V5Si3 in contact with c-BN(110) | r2SCAN | interfacial energy: 4.18 J/m^2
Sc11Ag4In9 (space group Cmmm) | r2SCAN | μ0M: 0.008 T | Fermi-level spin polarization: -3 %
Sr2InGaO5 (space group Cmc21), at 600 K | r2SCAN | cubic anharmonic force as a percentage of the harmonic force at classical thermal displacements: 25 | four-phonon percentage of the total scattering rate of heat-carrying phonons: 14 | percentage contribution of tunneling to thermal conductivity: 21
La3S4 (space group I-43d) | r2SCAN | shear modulus G: 26 GPa | modulus of elasticity: 71 GPa
SnGeO4 (space group Cmmm) | r2SCAN | ωLO,max: 821 cm⁻¹
PrSF (space group P4/nmm) | G0W0@r2SCAN (remark: 4f levels left out) | calculated Eg,dir − Eg (G0W0, no excitonic effects): 0.00 eV
Fe3RhPt12 (space group P4/mmm) | r2SCAN | V/N: 14.7 Å³/atom
Tl3VS4 (space group I-43m) | r2SCAN+rVV10 | electric field gradient Vzz at Tl: -13.9 ×10²¹ V/m² | Tl quadrupolar asymmetry parameter ηQ: 0.00 | electric field gradient Vzz at V: 0.00 ×10²¹ V/m² | electric field gradient Vzz at S: -1.96 ×10²¹ V/m² | S quadrupolar asymmetry parameter ηQ: 0.00 | S quadrupolar coupling magnitude: 3.30 MHz
TiMo3B4 (space group Pmm2), same cell size and shape as TiNb3B4 | GAM | near-Fermi-level density of states (DOS, window half-width ≈ 0.2 eV): 0.426 states/eV per atom
strontianite (strontium carbonate) (space group Pnma), electron carriers | HSE06 + spin-orbit coupling | S (300 K, doping 1e+18 cm⁻³): -487 uV/K | S (300 K, doping 1e+19 cm⁻³): -292 uV/K | S (300 K, doping 1e+20 cm⁻³): -119 uV/K | S (300 K, doping 1e+21 cm⁻³): -29 uV/K
K2SiP2 (space group Ibam) | r2SCAN+rVV10 | energy above the convex hull: 0.0 meV per atom | cohesive energy Ec: 3.36 eV per atom | ρ_calc: 2.10 g cm⁻³
C11H12Br2N2Pd (space group P-1) | r2SCAN+rVV10 | enthalpy of formation: -0.03 eV per atom
Mn5FeAs4 (space group C2/m), (20-1) surface | r2SCAN | E_surf: 0.77 J/m^2
Ti3InB (space group Pm-3m) | HSE12 | bulk modulus B0: 146 GPa
monoclinic hafnium oxide (space group P21/c), pair made of a N-for-O substitution and Li at an interstitial site | PBE0 (remark: some electrons of N_O–Li_i(-2) may be the host's own; some electrons of Li_i(-1) may be the host's own) | pair binding energy ((N_O-Li_i)^-2 formed from N_O^-1 + Li_i^-1, energy cost of separating the pair): -0.04 eV
TiSn2SSe5 (space group P3m1) | r2SCAN+rVV10 | enthalpy of formation: -0.74 eV per atom
Ba3MnSn2O9 (space group P-3m1) | r2SCAN+U | bulk modulus B0: 160 GPa
strontium peroxide (space group I4/mmm) | r2SCAN shifted to the HSE06 gap | long-wavelength index of refraction: 1.75 | ion-clamped dielectric constant: 3.05 | 589 nm refractive index: 1.77 | optical anisotropy Δn in the long-wavelength limit: 0.162 | Δn(589 nm): 0.169 | Abbe number: 56
KAu(SO4)2 (space group C2/c) | r2SCAN | electric field gradient Vzz at K: -0.68 ×10²¹ V/m² | K quadrupolar asymmetry parameter ηQ: 0.30 | K quadrupolar coupling magnitude: 0.997 MHz | highest ν_NQR(K): 0.506 MHz | electric field gradient Vzz at S: -6.01 ×10²¹ V/m² | S quadrupolar asymmetry parameter ηQ: 0.57
KCrC4H4O10 (space group C2/m), neutral O monovacancy (site 1 of 3), 40-atom host supercell, chemical potentials taken from the elemental phases | HSE06 | formation enthalpy: 4.05 eV
AgAs2O6 (space group C2/c) | r2SCAN | Néel temperature: 31 K | mean-field ordering temperature: 98 K | Curie–Weiss temperature: -85 K | spin-wave bandwidth: 54 meV | maximum spin wave speed c_max: 18 km/s | minimum spin-wave velocity: 8.1 km/s
K2YNpTe4 (space group P2/m) | r2SCAN+rVV10 | cohesive energy Ec: 4.19 eV per atom | ρ_calc: 5.29 g cm⁻³ | formation energy with SOC: -1.513 eV per atom
Fe3CoPd2Ni6 (space group P4mm) | r2SCAN | V/N: 11.7 Å³/atom
MnAl2Te4 (space group I-4) | r2SCAN+rVV10 | average on-site plus induced spin moment μs per Mn: 5 μ_B